Calculated properties

Bi4CuRh4SnIr3Te3Se8 (R3), temperature: 600, bands: hse06, carriers: electrons, doping: 19
functional: phonons at Γ and the response to a field (r²SCAN+rVV10)
zero-frequency dielectric constant ε(0) given to AMSET: 32.7
effective polar phonon energy: 17 meV

Li3TaO4 (P2/c), N incorporated on the O sublattice (5-fold site), 1 in 16
functional: HSE
theoretical occupied-unoccupied gap: 1.935 eV
largest atomic spin magnetic moment: 0.529 Bohr magnetons